Calculated properties

Crystal  Symmetry  Case  Method  Result
ilmenite-type magnesium metagermanate  -  temperature: 300  Boltzmann equation in the hybrid HSE06+D3  mean phonon thermal conductivity at room temperature from Boltzmann transport with the HSE06 hybrid functional 19.63 W/mK; lowest directional lattice thermal conductivity at room temperature from the Boltzmann transport equation with HSE06 16.91 W/mK; κL,max/κL,min at room temperature (HSE06, BTE) 1.24; avg. phonon linewidth/frequency (300 K, BTE, HSE06) 1.06 %; proportion of lattice thermal conductivity due to interband phonon tunnelling at room temperature (Boltzmann transport, HSE06) 1.82 %
zinc germanium nitride  I4̄2d  temperature: 300, grain: 20  Boltzmann equation in the hybrid HSE06  mean phonon thermal conductivity at room temperature from Boltzmann transport with the HSE06 hybrid functional 65.38 W/mK; lowest directional lattice thermal conductivity at room temperature from the Boltzmann transport equation with HSE06 62.82 W/mK; κL,max/κL,min at room temperature (HSE06, BTE) 1.12; avg. phonon linewidth/frequency (300 K, BTE, HSE06) 0.64 %; proportion of lattice thermal conductivity due to interband phonon tunnelling at room temperature (Boltzmann transport, HSE06) 0.46 %; isotropically averaged κph for 20 nm grains at room temperature at the HSE06 level 8.5 W/mK